Cu₃Ba₂O₄F₂ [I4/mmm, No. 139], T = 300 K by DFT (r2SCAN) -> phonon frequency at which cumulative κ_lat reaches 50% of the total 111 cm-1, phonon frequency at which cumulative κ_lat reaches 90% of the total 432 cm-1
Bi2OS2 [P4/nmm], interstitial S by r²SCAN+rVV10 with HSE06 band edges -> E(0/4+) - E_VBM 0.59 eV, E_CBM - E(0/4+) 0.70 eV